Within strained cells' levels (r2SCAN, without spin-orbit coupling), Ru2SeS3 (space group P21) is found to have an electron DP constant of 0.6 eV.
Within strained cells' levels (r2SCAN, without spin-orbit coupling), strontium metavanadate (space group Pbcn) is found to have an electron DP constant of 1.2 eV.